formula	symmetry	functional	La 5d projected DOS at the Fermi level (states/eV per La atom)	La 4f projected DOS at the Fermi level (states/eV per La atom)	Ni 3d projected DOS at the Fermi level (states/eV per Ni atom)	Au 5d projected DOS at the Fermi level (states/eV per Au atom)	Sn 5s projected DOS at the Fermi level (states/eV per Sn atom)	Sn 5p projected DOS at the Fermi level (states/eV per Sn atom)
intermetallic La₂Ni₃AuSn₄	P4̄m2	r²SCAN	0.65	0.089	0.55	0.097	0.039	0.31